First-principles data

crystal, symmetry, theory, result
Na₂H₂Cl₃F, Pm, r²SCAN, volume of the unit cell 151.4 Å³; number of atoms in the cell 8
YAgAl, P-62m, HSE12s, volume of the unit cell 193.9 Å³; number of atoms in the cell 9; volume per atom 21.54 Å³
NiAs-type CoSb, P6₃/mmc, r²SCAN, volume of the unit cell (Z = 2) 66.08 Å³; volume per atom 16.52 Å³
C₆H₂₁BN₃P, Cc, r²SCAN+D3(BJ), volume of the unit cell (Z = 4) 1014 Å³
InGaAlAs3, P3m1, PBE+D3, volume of the unit cell 302.3 Å³; number of formula units Z 2; volume per atom 25.19 Å³
Rb3Zn2As3, Amm2, r²SCAN, volume of the unit cell 499.5 Å³; number of atoms in the cell 16
C₁₂H₁₄N₂O₂S, P2₁, r²SCAN+rVV10, volume of the unit cell (62 atoms) 551.2 Å³
WVSiGe, Pmm2, PET-OMAD-S (machine-learned potential), volume of the unit cell 114.7 Å³; number of atoms in the cell 8; volume per atom 14.33 Å³